Simulation summary

Calculations on FeNiSi8 in Cmmm with BEEF-vdW yield a cell volume V of 286.6 Å³ and a number of formula units Z of 2.

Calculations on orthorhombic Al₄NiPt₂Rh in Cmmm, no. 65 with r2SCAN yield a cell volume V of 215.1 Å³ and a number of atoms in the cell of 16.

With r2SCAN, we obtain for orthorhombic Mn₄Sr₂Si₃Ge in Amm2, no. 38 a cell volume V of 398.1 Å³ and a number of atoms in the cell of 20.

Calculations on tetragonal SnRuSr₂O₆ in P4/mmm, no. 123 with LDA yield a cell volume V of 123.4 Å³ and a number of atoms in the cell of 10.

Calculations on Np2Sb in P63/mmc with r2SCAN yield a cell volume V (6 atoms) of 132.1 Å³.

With PET-OMat-S (machine-learned potential), we obtain for orthorhombic AgGe₂As₃ in Imm2, no. 44 a cell volume V of 299.9 Å³ and a number of atoms in the cell of 12.

Calculations on rhombohedral La₂N in R3̄m, no. 166 with r2SCAN+rVV10 yield a cell volume V (hexagonal axes) of 234.8 Å³, a number of formula units Z of 3 and a volume per atom of 26.09 Å³.

Calculations on orthorhombic Ni₄Pr₃Si₄ in Immm, no. 71 with revTPSS yield a cell volume V (22 atoms) of 385.2 Å³ and a volume per atom of 17.51 Å³.

With r2SCAN, we obtain for hexagonal AlZr₅ in P6̄m2, no. 187 a cell volume V of 132.5 Å³, a number of atoms in the cell of 6 and a volume per atom of 22.08 Å³.

Calculations on Ag4ScSn3Te8 in R-3m with r2SCAN yield a cell volume V (hexagonal axes) of 1321 Å³ and a number of atoms in the cell of 48.

Calculations on orthorhombic Rh₁₃Cr₃ in Amm2, no. 38 with r2SCAN (remark: doubtful) yield a cell volume V (Z = 2) of 437.1 Å³.

Calculations on monoclinic ZnAuMg in Pm, no. 6 with HISS yield a cell volume V (Z = 2) of 100.4 Å³.

Calculations on V3W3B8 in Pmm2 with r2SCAN yield a cell volume V of 127.1 Å³ and a number of atoms in the cell of 14.

Calculations on monoclinic Sn₃GeO₅ in P2₁, no. 4 with HSE06 yield a cell volume V (18 atoms) of 303.1 Å³.

Calculations on cubic RhV₁₂Ge₃ in Fm3̄, no. 202 with r2SCAN yield a cell volume V (Z = 4) of 848.6 Å³.

With r2SCAN, we obtain for perovskite RuYO₃ a cell volume V (20 atoms) of 228.6 Å³ and a volume per atom of 11.43 Å³.